Computed values

compound, symmetry, system, theory, result
Lu2Mo4O15, P21/c, interstitial Si (Si_i), "the study of a defect (r2SCAN, against HSE06's band edges)", "defect's formation energy in mid-gap, under the growth that favours it 2.89 eV; interstitial's formation energy in mid-gap, from its element -3.02 eV"
Ba2Y2O5, C2/m, Sn on Y's site, "the study of a defect (r2SCAN, against HSE06's band edges)", "defect's formation energy in mid-gap, under the growth that favours it 0.91 eV"
CuGa3As2Te2, P-4m2, interstitial Al (Al_i), "the study of a defect (r2SCAN+rVV10, against HSE06's band edges)", "defect's formation energy in mid-gap, under the growth that favours it 3.02 eV; interstitial's formation energy in mid-gap, from its element 2.29 eV"
Fe3Al2Si3, P-1, interstitial C (C_i), "the study of a defect (r2SCAN, against HSE06's band edges)", "defect's formation energy in mid-gap, under the growth that favours it 3.49 eV; interstitial's formation energy in mid-gap, from its element 3.22 eV"